First-principles data

monoclinic Ga<sub>2</sub>AsN (space group Cm, no. 8) by GGA-PBEsol -> unit cell volume (Z = 6) 387.2 Å³
trigonal RuRh (space group P3m1, no. 156) by MACE-MPA-0 (machine-learned potential) -> unit cell volume (Z = 4) 111.5 Å³
tetragonal WRu<sub>3</sub>Al<sub>2</sub> (space group P4/mmm, no. 123) by HSE12s -> unit-cell volume 81.39 Å³, number of atoms in the cell 6
trigonal Sr<sub>3</sub>Ga<sub>2</sub>SbO<sub>9</sub> (space group P-3m1, no. 164) by r²SCAN -> cell volume (15 atoms) 182.1 Å³, volume per atom 12.14 Å³
γ-Ca2SiO4 (space group Pnma) by rigid-ion Morse (force field) -> unit cell volume (28 atoms) 387.9 Å³
rhombohedral ReSSe (space group R3m, no. 160) by PBE+D3(BJ) -> volume of the conventional unit cell (hexagonal axes, 9 atoms) 160.0 Å³
hexagonal Zr<sub>3</sub>Ti<sub>2</sub>Ga<sub>3</sub> (space group P6<sub>3</sub>/mcm, no. 193) by r²SCAN -> unit cell volume 299.0 Å³, number of atoms in the cell 16, volume per atom 18.69 Å³
tetragonal Nb<sub>3</sub>Au<sub>2</sub> (space group I4/mmm, no. 139) by r²SCAN -> cell volume V (Z = 2) 176.9 Å³
orthorhombic ScTa<sub>3</sub>B<sub>4</sub> (space group Pmm2, no. 25) by r²SCAN -> unit cell volume (8 atoms) 93.25 Å³
rhombohedral Sb (space group R-3m) by LDA -> cell volume V (hexagonal axes) 173.8 Å³, number of atoms in the cell 6, volume per atom 28.97 Å³
rhombohedral VN<sub>2</sub>S<sub>6</sub> (space group R3, no. 146) by r2SCAN+D3(BJ) -> cell volume V (hexagonal axes, Z = 3) 461.9 Å³
monoclinic GaAlB<sub>2</sub>Sb<sub>4</sub> (space group Cm, no. 8) by HSE -> unit cell volume 367.9 Å³, number of formula units Z 2
Li7CuHf4O12 (space group P2) by r²SCAN -> conventional cell volume (Z = 1) 241.4 Å³
Cs3SbO3 (space group P213) by HSEsol -> conventional cell volume (Z = 4) 750.1 Å³, volume per atom 26.79 Å³
cubic WAu<sub>3</sub> (space group Fm-3m, no. 225) by GGA-PBE -> conventional cell volume (16 atoms) 276.6 Å³
Hf3SiO8 (space group I-42m) by MS-PBEl -> unit cell volume (Z = 2) 254.1 Å³